Simulation summary

orthorhombic SrAuIn₄ in Cmcm by DFT (r2SCAN) -> unit-cell volume (Z = 4) 615.1 Å³, volume per atom 25.63 Å³
Hf5Ti3W6 in Pm by DFT (r2SCAN) -> conventional cell volume 249.2 Å³, number of atoms in the cell 14
gamma-CuTi-type ZrAg by r2SCAN0 -> unit cell volume (Z = 2) 79.76 Å³, volume per atom 19.94 Å³
CoZnVGe2 in Pmma by DFT (PBE) -> volume of the unit cell 145.7 Å³, number of formula units Z 2, volume per atom 14.57 Å³
YGa4ScN6 in C2/m by PET-MAD-S 1.6 (machine-learned potential) -> conventional cell volume 255.6 Å³, number of atoms in the cell 24
orthorhombic Zn₃SSeTe in Imm2 by DFT (PBEsol) -> unit cell volume 276.7 Å³, number of atoms in the cell 12
rhombohedral Ni₂CuAl₂ in R3m by EAM (force field) (remark: doubtful: it relaxed to a cell whose proportions differ from the given one's by over 8%) -> cell volume V (hexagonal axes, 15 atoms) 200.8 Å³
orthorhombic iron disilicide (FeSi₂) in Pmmn by DFT (r2SCAN) -> unit cell volume (Z = 2) 72.84 Å³, volume per atom 12.14 Å³
NaBiSe2 in Fd-3m by MACE-MPA-0 (machine-learned potential) -> unit cell volume (Z = 16) 1763 Å³
Mn3FeCo4Sb2 in I4/mmm by DFT (r2SCAN) -> cell volume (Z = 2) 293.0 Å³
Zn2Ge2Sb3P in C2 by DFT (r2SCAN) -> unit cell volume 417.0 Å³, number of formula units Z 2, volume per atom 26.06 Å³
trigonal Ta₃ZrW₂C₃ in P3m1 by DFT (PBEsol) -> volume of the conventional unit cell 121.7 Å³, number of formula units Z 1
orthorhombic TlScO₂ in Ima2 by DFT (r2SCAN) -> conventional cell volume (Z = 4) 288.8 Å³
Fe4Al3 in P1 by DFT (r2SCAN) -> unit cell volume 177.4 Å³, number of formula units Z 2
tetragonal Pb₄SbBiO in I4mm by DFT (PBEsol) -> cell volume V (14 atoms) 395.1 Å³
triclinic C₁₁H₁₅CuCl₂N₂O₂ in P1 by rVV10 (remark: doubtful: the cell isn't fully relaxed) -> unit cell volume 319.8 Å³, number of atoms in the cell 33, volume per atom 9.692 Å³
hexagonal Sc₅Ga₃ in P6₃/mcm by hybrid DFT (HSE06) -> volume of the unit cell (16 atoms) 337.9 Å³
monoclinic RbPt₂IrSe₆ in C2/m by r2SCAN+rVV10 -> conventional cell volume 571.6 Å³, number of atoms in the cell 20
hexagonal AuIn in P6₃/mmc by OFR2 -> conventional cell volume (Z = 2) 87.82 Å³
orthorhombic Ga₂SiSe in Pmm2 by MACE-MPA-0 (machine-learned potential) -> volume of the conventional unit cell (4 atoms) 95.24 Å³
trigonal GdLa₂O₃ in P3̄m1 by SevenNet-l3i5 (machine-learned potential) -> unit cell volume 98.98 Å³, number of formula units Z 1, volume per atom 16.50 Å³
cubic Ba₂HgBr₆ in Fm3̄m by DFT (r2SCAN) -> unit-cell volume 1169 Å³, number of atoms in the cell 36, volume per atom 32.48 Å³
orthorhombic lead thiosilicate (Pb₂SiS₄) in Ama2 by hybrid DFT (HSE06) -> cell volume V (28 atoms) 704.4 Å³, volume per atom 25.16 Å³
trigonal NiSnSb₂ in P3m1 by BLYP -> unit cell volume (Z = 1) 126.2 Å³